Calculated properties

Q: What does r2SCAN+rVV10 give for Ag2NpBr5 (P1)?
A: The electron density of states mass is 11 m_e, the effective density of conduction states at 300 K is 8.8e+20 per cm³, the distance to the next conduction band of its spin is 0.01 eV, the distance to the conduction bottom of the other spin is 0.26 eV, the hole mass is 8.9 m_e and the hole density of states mass is 7.3 m_e.

Q: What does DFT (r2SCAN) give for Tl(SO4)(OH) (P1)?
A: The electron density of states mass is 0.52 m_e, the effective density of conduction states at 300 K is 9.5e+18 per cm³, the distance to the next conduction band is 2.66 eV, the hole mass is 4.5 m_e, the hole density of states mass is 6.2 m_e and the effective density of valence states at 300 K is 3.8e+20 per cm³.

Q: What does r2SCAN+rVV10 give for BaAu2SiSeS3 (P1)?
A: The electron density of states mass is 0.32 m_e, the effective density of conduction states at 300 K is 4.5e+18 per cm³, the distance to the next conduction band is 1.82 eV, the hole mass is 0.47 m_e, the hole density of states mass is 0.58 m_e and the effective density of valence states at 300 K is 1.1e+19 per cm³.

Q: What does r2SCAN+U give for hexagonal yttrium manganite (P63cm)?
A: The electron density of states mass is 0.99 m_e, the effective density of conduction states at 300 K is 2.5e+19 per cm³, the distance to the next conduction band of its spin is 0.00 eV, the distance to the conduction bottom of the other spin is 0.61 eV, the hole mass is 6.4 m_e and the hole density of states mass is 5.7 m_e.

Q: What does r2SCAN+U+rVV10 give for K2MnBr5 (I4mm)?
A: The electron density of states mass is 2.4 m_e, the effective density of conduction states at 300 K is 9.1e+19 per cm³, the distance to the next conduction band of its spin is 3.99 eV, the distance to the conduction bottom of the other spin is 2.72 eV, the hole mass is 1.2 m_e and the hole density of states mass is 2.8 m_e.

Task: estimate the DFT (r2SCAN) result for NaGaAs (C2/m).
Answer: electron density of states mass 0.23 m_e, effective density of conduction states at 300 K 2.8e+18 per cm³, distance to the next conduction band 1.14 eV, hole mass 0.54 m_e, hole density of states mass 1.1 m_e and effective density of valence states at 300 K 3.1e+19 per cm³

Q: What does r2SCAN+rVV10 give for SrPTe3 (P21/c)?
A: The electron density of states mass is 2.0 m_e, the effective density of conduction states at 300 K is 7.1e+19 per cm³, the distance to the next conduction band is 0.00 eV, the hole mass is 1.3 m_e, the hole density of states mass is 4.0 m_e and the effective density of valence states at 300 K is 2e+20 per cm³.

Q: What does r2SCAN+rVV10 give for Bi2Sn3S8 (C2/m)?
A: The electron density of states mass is 1.1 m_e, the effective density of conduction states at 300 K is 2.8e+19 per cm³, the distance to the next conduction band is 0.41 eV, the hole mass is 0.59 m_e, the hole density of states mass is 1.0 m_e and the effective density of valence states at 300 K is 2.6e+19 per cm³.